Al4PAs3 (Fmm2) by DFT (PBE) => unit cell volume 732.2 Å³, number of formula units Z 4
TiNb3C2P2 (P3m1) by HSE06 hybrid DFT => unit cell volume (8 atoms) 104.9 Å³
cubic BaSnO3 (Pm-3m) by sX-LDA => cell volume (Z = 1) 66.93 Å³, volume per atom 13.39 Å³
LaMnFeSi2 (I-4m2) by r2SCAN meta-GGA => unit-cell volume (10 atoms) 176.9 Å³